Computed values

Q: What does r²SCAN give for Fe3Se4S2 (space group Pm)?
A: The ρ_calc is 6.52 g/cm³, the energy relative to competing phases is 47 meV atom⁻¹ and the atomization energy per atom is 3.68 eV per atom.

Task: estimate the r2SCAN+U result for the strontium molybdenum oxide Sr2MoO4 (space group Immm).
Answer: ρ_calc 5.56 g/cm³, energy relative to competing phases 6 meV atom⁻¹ and total DOS at the Fermi energy 0.10 per eV per atom